First-principles data

TiAg2 in Cmcm / PET-OMat-S (machine-learned potential) (remark: not the ground state) / conventional cell volume 205.9 Å³ / number of formula units Z 4
Zr8Pt2AgAu in I4/mmm / PET-OMat-S (machine-learned potential) / conventional cell volume (24 atoms) 499.1 Å³ / volume per atom 20.80 Å³
LaPt3Se4 in No. 223 / r²SCAN / conventional cell volume (Z = 2) 350.6 Å³ / volume per atom 21.91 Å³
ordered CoAlSi0.75Ge0.25 in No. 107 / SevenNet-l3i5 (machine-learned potential) / conventional cell volume 327.4 Å³ / number of atoms in the cell 24
ordered Cd0.2Hg0.2Zn0.6S in No. 160 / WC / conventional cell volume (hexagonal axes, 30 atoms) 652.6 Å³
Ruddlesden–Popper NaLaTiO4 / MACE-MPA-0 (machine-learned potential) / conventional cell volume (Z = 2) 189.6 Å³
PmAu4Zn in No. 216 / r²SCAN / conventional cell volume (Z = 4) 478.1 Å³
ordered HfTa0.5Nb0.5Ge in No. 71 / HISS / conventional cell volume (12 atoms) 217.2 Å³
HfPt2Ag in No. 139 / HSE / conventional cell volume 132.6 Å³ / number of atoms in the cell 8
AgHgI in No. 216 / HSE06+D3 / conventional cell volume (12 atoms) 349.7 Å³
Cr3N in P6322 / GGA-PBEsol / conventional cell volume (8 atoms) 79.04 Å³
HCl3 in No. 11 / DFT-LDA / conventional cell volume (Z = 2) 154.0 Å³
ordered Cd0.75Hg0.25S in No. 38 / CHGNet 0.3.0 (machine-learned potential) / conventional cell volume 422.5 Å³ / number of atoms in the cell 16
NaSb in No. 14 / r²SCAN / conventional cell volume (16 atoms) 478.9 Å³ / volume per atom 29.93 Å³
SbSF in No. 62 / rev-vdW-DF2 / conventional cell volume 264.1 Å³ / number of atoms in the cell 12
aluminium (Al) in No. 141 / r²SCAN (remark: doubtful) / conventional cell volume (4 atoms) 74.90 Å³